DFT results

- TlPbSCl (space group Cmcm), temperature: 300: self-consistent phonons (a learned potential corrected by r2SCAN+rVV10, on DFT's structure as the potential relaxed it when warm) minimum static SCPH frequency in the supercell at 300 K with a machine-learned potential corrected to r2SCAN 5 cm^-1, static frequency of the softest cell-doubling mode at 300 K (SCPH, r2SCAN-corrected potential) 7 cm^-1, static SCPH frequency of the lowest zone-center optical mode at 300 K using an r2SCAN-corrected MLIP 19 cm^-1, anharmonicity measure σ at 300 K from SCPH with an r2SCAN-corrected potential 0.45, vibrational free energy at 300 K from SCPH with an r2SCAN-corrected potential -77.4 meV/atom, vibrational entropy at 300 K from SCPH with an r2SCAN-corrected machine-learning potential 199.2 J/(mol K)